Computed values

r2SCAN gives BaMgPdSn2 (space group No. 119) a cell volume of 266.2 Å³ and a number of atoms in the cell of 10.
r2SCAN gives NaCa14B5N15 (space group No. 75) a cell volume V of 506.1 Å³ and a number of formula units Z of 1.
RPBE predicts that Ni2NbAl (space group Fm-3m) has a conventional cell volume (Z = 4) of 219.8 Å³ and a volume per atom of 13.74 Å³.
MACE-MPA-0 (machine-learned potential) predicts that C15 ZrZn2 has a conventional cell volume of 400.7 Å³, a number of formula units Z of 8 and a volume per atom of 16.70 Å³.
LDA gives Li3TaSSe3 (space group No. 160) a unit cell volume (hexagonal axes, Z = 3) of 656.4 Å³ and a volume per atom of 27.35 Å³.
SevenNet-l3i5 (machine-learned potential) predicts that Ni8N (space group No. 225) has a volume of the unit cell of 376.1 Å³, a number of formula units Z of 4 and a volume per atom of 10.45 Å³.
LDA gives Y2ScAlN4 (space group R-3m) a unit cell volume (hexagonal axes) of 281.3 Å³, a number of formula units Z of 3 and a volume per atom of 11.72 Å³.
r2SCAN predicts that Dy6Ni16Ge7 (space group No. 225) has a unit cell volume of 1662 Å³ and a number of atoms in the cell of 116.